Q: What does r2SCAN, quasi-harmonic to first order, at constant pressure, with the electrons' part, if any give for ZnV2O6 (space group Pbcn)?
A: The heat capacity at constant pressure at 300 K by r2SCAN is 166.5 J/(mol K).

Q: What does r2SCAN, quasi-harmonic to first order, at constant pressure, with the electrons' part, if any give for Mg2Pd5CdPb2 (space group R3m)?
A: The heat capacity at constant pressure at 300 K by r2SCAN is 257 J/(mol K).

Q: What does r2SCAN, quasi-harmonic to first order, at constant pressure give for antifluorite Mg2C?
A: The heat capacity at constant pressure at 300 K by r2SCAN is 60.6 J/(mol K).

Task: estimate the r2SCAN, quasi-harmonic to first order, at constant pressure result for wurtzite AlP (space group #186).
Answer: heat capacity at constant pressure at 300 K by r2SCAN 41.0 J/(mol K)
When AlP (F-43m) is measured, the heat capacity is 42.2 J/(mol K) (300 K).

Task: estimate the r2SCAN+rVV10, quasi-harmonic to first order, at constant pressure result for ZrOTe (space group #129).
Answer: heat capacity at constant pressure at 300 K by r2SCAN 65.4 J/(mol K)

Q: What does r2SCAN, quasi-harmonic to first order, at constant pressure give for rock-salt NbC?
A: The heat capacity at constant pressure at 300 K by r2SCAN is 38.4 J/(mol K).
Measurements on it find a heat capacity of 37.35 J/(mol K) (NaCl type, ceramic, 293 K).

Task: estimate the r2SCAN, quasi-harmonic to first order, at constant pressure, with the electrons' part, if any result for cubic perovskite LiBaF3.
Answer: heat capacity at constant pressure at 300 K by r2SCAN 115.5 J/(mol K)

Task: estimate the r2SCAN, quasi-harmonic to first order, at constant pressure, with the electrons' part, if any result for CaAgAs (space group #62).
Answer: heat capacity at constant pressure at 300 K by r2SCAN 74.4 J/(mol K)

Task: estimate the r2SCAN, quasi-harmonic to first order, at constant pressure, with the electrons' part, if any result for ordered TaNiGe0.25Si0.75 (space group #6).
Answer: heat capacity at constant pressure at 300 K by r2SCAN 69.0 J/(mol K)

Task: estimate the r2SCAN+rVV10, quasi-harmonic to first order, at constant pressure, with the electrons' part, if any result for Te2Cl (space group Pnma).
Answer: heat capacity at constant pressure at 300 K by r2SCAN 74.4 J/(mol K)

Q: What does r2SCAN, quasi-harmonic to first order, at constant pressure give for Ba2LaSbO6 (space group R-3)?
A: The heat capacity at constant pressure at 300 K by r2SCAN is 211 J/(mol K).

Task: estimate the r2SCAN, quasi-harmonic to first order, at constant pressure, with the electrons' part, if any result for YPtIn (space group #189).
Answer: heat capacity at constant pressure at 300 K by r2SCAN 75.9 J/(mol K)

Q: What does r2SCAN, quasi-harmonic to first order, at constant pressure, with the electrons' part, if any give for Sc2Cr3O12 (space group #230)?
A: The heat capacity at constant pressure at 300 K by r2SCAN is 303 J/(mol K).

Task: estimate the r2SCAN, quasi-harmonic to first order, at constant pressure, with the electrons' part, if any result for DyWB4 (space group #55).
Answer: heat capacity at constant pressure at 300 K by r2SCAN 99.6 J/(mol K)

Q: What does r2SCAN, quasi-harmonic to first order, at constant pressure give for RbPaO3 (space group #221)?
A: The heat capacity at constant pressure at 300 K by r2SCAN is 110.0 J/(mol K).

Q: What does r2SCAN+rVV10, quasi-harmonic to first order, at constant pressure give for Sr4Zn2Sn3N8 (space group #164)?
A: The heat capacity at constant pressure at 300 K by r2SCAN is 360 J/(mol K).

Q: What does r2SCAN, quasi-harmonic to first order, at constant pressure, with the electrons' part, if any give for Li2HF (space group R-3m)?
A: The heat capacity at constant pressure at 300 K by r2SCAN is 72.0 J/(mol K).

Task: estimate the r2SCAN, quasi-harmonic to first order, at constant pressure, with the electrons' part, if any result for Ho2CrO6 (space group #11).
Answer: heat capacity at constant pressure at 300 K by r2SCAN 169.2 J/(mol K)

Q: What does r2SCAN, quasi-harmonic to first order, at constant pressure, with the electrons' part, if any give for TmZn5 (space group #191)?
A: The heat capacity at constant pressure at 300 K by r2SCAN is 149.4 J/(mol K).

Task: estimate the r2SCAN, quasi-harmonic to first order, at constant pressure result for defect chalcopyrite CdAl2S4 (space group I-4).
Answer: heat capacity at constant pressure at 300 K by r2SCAN 150.5 J/(mol K)

Task: estimate the r2SCAN, quasi-harmonic to first order, at constant pressure, with the electrons' part, if any result for Sr2NiSiO5 (space group #123).
Answer: heat capacity at constant pressure at 300 K by r2SCAN 179.1 J/(mol K)

Task: estimate the r2SCAN, quasi-harmonic to first order, at constant pressure, with the electrons' part, if any result for B-V2O5.
Answer: heat capacity at constant pressure at 300 K by r2SCAN 124.6 J/(mol K)
Measurements on V2O5 (Pmmn) find a heat capacity of 127.7 J/(mol K) (298 K).

Q: What does r2SCAN, quasi-harmonic to first order, at constant pressure, with the electrons' part, if any give for Nd3Gd(BO3)4 (space group #6)?
A: The heat capacity at constant pressure at 300 K by r2SCAN is 340 J/(mol K).

Q: What does r2SCAN, quasi-harmonic to first order, at constant pressure, with the electrons' part, if any give for Li5NdB16O28 (space group #1)?
A: The heat capacity at constant pressure at 300 K by r2SCAN is 660 J/(mol K).